Crystal & Space group & Theory & Result \\
\hline
Sb$_{2}$Se$_{3}$ & R-3c & GGA-PBEsol & volume of the unit cell (hexagonal axes, 30 atoms) 866.0 Å³; volume per atom 28.87 Å³ \\
YTaO$_{4}$ & I4$_{1}$/amd & PET-OMAD-S (machine-learned potential) & volume of the unit cell 346.7 Å³; number of atoms in the cell 24 \\
Si$_{3}$Ge$_{4}$ & C2/m & r²SCAN & volume of the unit cell (28 atoms) 602.1 Å³ \\
RbAgNpBr$_{6}$ & P-31c & r2SCAN+rVV10 & volume of the unit cell (18 atoms) 670.9 Å³; volume per atom 37.27 Å³ \\
SnSb$_{3}$ & R-3m & SevenNet-0 (machine-learned potential) & volume of the unit cell (hexagonal axes) 768.0 Å³; number of atoms in the cell 24 \\
SnGeTe$_{2}$ & Cm & r²SCAN & volume of the unit cell 491.2 Å³; number of formula units Z 4 \\
SrLiSeF & P4/nmm & GGA-PBEsol & volume of the unit cell 148.9 Å³; number of formula units Z 2 \\
AgCuAl$_{6}$ & Fm-3m & r²SCAN & volume of the unit cell (Z = 4) 500.0 Å³ \\